r2SCAN meta-GGA run on Al₃BP₄O₁₆ [I4̄] finished: calculated density = 2.38 g/cm^3, decomposition energy (negative if stable) = 15 meV per atom, atomization energy per atom = 5.91 eV atom⁻¹
r2SCAN meta-GGA run on MgLaNaTeO₆ [P2₁/m] finished: calculated density = 5.61 g/cm^3, decomposition energy (negative if stable) = -14 meV per atom, atomization energy per atom = 5.02 eV atom⁻¹
r2SCAN meta-GGA run on YbZnSn [P63mc] finished: calculated density = 8.69 g/cm^3, decomposition energy (negative if stable) = -81 meV per atom, atomization energy per atom = 2.86 eV atom⁻¹, electronic DOS g(EF) = 0.30 per eV per atom
r²SCAN+rVV10 run on antifluorite Mg2Sn [Fm-3m] finished: calculated density = 3.63 g/cm^3, decomposition energy (negative if stable) = -56 meV per atom, atomization energy per atom = 2.63 eV atom⁻¹ [lab value: density 3.53 g/cm³ (298 K)]
r²SCAN+rVV10 run on spinel silver(I) tungstate finished: calculated density = 7.69 g/cm^3, decomposition energy (negative if stable) = 31 meV per atom, atomization energy per atom = 5.13 eV atom⁻¹ [lab value: Ag2WO4 (high-temperature, Pnn2): density 7.88 g/cm³]
r2SCAN meta-GGA run on Ba2NiTcO6 [Fm-3m] finished: calculated density = 6.79 g/cm^3, decomposition energy (negative if stable) = -17 meV per atom, atomization energy per atom = 5.43 eV atom⁻¹, electronic DOS g(EF) = 0.48 per eV per atom
r2SCAN meta-GGA run on sodium copper mercury fluoride Na₂CuHgF₇ [Imma] finished: calculated density = 5.06 g/cm^3, decomposition energy (negative if stable) = -7 meV per atom, atomization energy per atom = 3.33 eV atom⁻¹
r2SCAN meta-GGA run on RbFeO₂ (rubidium ferrite) [Pna2₁] finished: calculated density = 4.20 g/cm^3, atomization energy per atom = 4.56 eV atom⁻¹
LAK run on magnesium beryllium phosphide MgBe₂P₂ [P3̄m1] finished: calculated density = 2.43 g/cm^3
r²SCAN+D4 run on (C₄H₇N)₂(Br₂) [C2/m] finished: calculated density = 1.68 g/cm^3, decomposition energy (negative if stable) = 273 meV per atom
r²SCAN+rVV10 run on rubidium platinum scandium sulfide Rb₃Pt₂Sc₃S₁₀ [Cm] finished: calculated density = 4.07 g/cm^3, decomposition energy (negative if stable) = 19 meV per atom, atomization energy per atom = 4.71 eV atom⁻¹
r2SCAN meta-GGA run on C15 ScIr2 [Fd-3m] finished: calculated density = 14.27 g/cm^3, decomposition energy (negative if stable) = 37 meV per atom, electronic DOS g(EF) = 0.59 per eV per atom
r2SCAN meta-GGA run on Zr-Rh-Cu compound Zr₄RhCu [P4/mcc] finished: calculated density = 7.54 g/cm^3, decomposition energy (negative if stable) = 28 meV per atom, atomization energy per atom = 5.70 eV atom⁻¹, electronic DOS g(EF) = 1.16 per eV per atom
r2SCAN meta-GGA run on Cs-Pd compound Cs₂Pd [P6₃/mmc] finished: calculated density = 4.99 g/cm^3, atomization energy per atom = 1.76 eV atom⁻¹
r2SCAN meta-GGA run on potassium barium niobium oxide KBa₂Nb₃O₁₀ [I4mm] finished: calculated density = 5.30 g/cm^3, decomposition energy (negative if stable) = 119 meV per atom, atomization energy per atom = 6.23 eV atom⁻¹
GGA-PBEsol run on Ti-Nb-Ru compound TiNbRu₂ [P4/mmm] finished: calculated density = 9.65 g/cm^3, electronic DOS g(EF) = 0.78 per eV per atom